Formula & Symmetry & Functional & ε∞ \\
\hline
HgAl2Te4 & I-4 & r2SCAN & 8.28 \\